Calculated properties

compound  symmetry  theory  wavelength (dip in reflectance) [nm]  reflectance (dip in reflectance) [%]
tetragonal SrCrO3  P4/mmm  r2SCAN+U  640  15
Y4PtZn  F-43m  r²SCAN  740  52
ScTi2N2  Immm  r²SCAN  570  42
MoGaGe  Fdd2  r²SCAN  440  42
ZrMoP  Pnma  r²SCAN  650  47
Mg2ZrZn6  P6/mmm  r²SCAN  460  57
Th2Al  I4/mcm  r²SCAN  600  72
BaYSn3  Cmcm  r²SCAN  600  43
NbNi5  F-43m  r²SCAN  580  57
Ti3Se2S4  P3m1  r2SCAN+rVV10  460  26
Sr3Au3Al2  Cmcm  r²SCAN  460  52
PtSi  P63/mmc  r²SCAN  630  46
Sc6Ni16Ga7  Fm-3m  r²SCAN  430  47
NiAuZn2  P4/mmm  r²SCAN  480  38
La8IrSe4S3  R-3m  r2SCAN+rVV10  560  14
MoNiP8  P-31c  r²SCAN  390  47
CuTi2Se4  Fd-3m  r²SCAN  420  24
Zr8Sn4CN3  P-3m1  r²SCAN  630  49
ScV6Sn6  P6/mmm  r²SCAN  400  40
Zr4Cu2C  Fd-3m  r²SCAN  530  41
Dy3Cu4Ge4  Immm  r²SCAN  540  43